First-principles data

r²SCAN+rVV10 gives Br6Na2ScTl (R3) an energy above the convex hull of 39 meV atom⁻¹, a cohesive energy of 3.43 eV atom⁻¹, a calculated density of 4.17 g/cm3 and a SOC-corrected formation energy of -1.642 eV atom⁻¹.
r²SCAN+U gives AmMnO6Te (C2/c) an energy above the convex hull of 0.0 meV atom⁻¹, a calculated density of 7.31 g/cm3 and a SOC-corrected formation energy of -2.105 eV atom⁻¹.
r²SCAN+rVV10 predicts that S4SiTl4 (Cc) has an energy above the convex hull of 0.0 meV atom⁻¹, a cohesive energy of 3.57 eV atom⁻¹, a calculated density of 6.67 g/cm3 and a SOC-corrected formation energy of -0.565 eV atom⁻¹. When S4SiTl4 (monoclinic) is measured, the density is 6.59 g/cm³ (calculated from lattice parameters, X-ray).
r²SCAN+U predicts that Bi2MoO8Sb (Cmmm) has an energy above the convex hull of 143 meV atom⁻¹, a calculated density of 7.50 g/cm3 and a SOC-corrected formation energy of -1.474 eV atom⁻¹.
r2SCAN meta-GGA predicts that K2BaRhO4 (I-4m2) has an energy above the convex hull of 7 meV atom⁻¹, a cohesive energy of 4.26 eV atom⁻¹ and a calculated density of 4.57 g/cm3.
r2SCAN meta-GGA gives AsLiMoO6 (Pna2_1) an energy above the convex hull of 18 meV atom⁻¹, a cohesive energy of 4.87 eV atom⁻¹ and a calculated density of 4.43 g/cm3. Measurements on it find a density of 4.35 g/cm³ (directly measured density).
r²SCAN+rVV10 gives CaRb2S4Th (P2/m) an energy above the convex hull of 6 meV atom⁻¹, a cohesive energy of 4.90 eV atom⁻¹, a calculated density of 4.13 g/cm3 and a SOC-corrected formation energy of -2.081 eV atom⁻¹.
r2SCAN meta-GGA predicts that LaLiOS (P4/nmm) has an energy above the convex hull of 0.0 meV atom⁻¹, a cohesive energy of 5.56 eV atom⁻¹ and a calculated density of 4.56 g/cm3.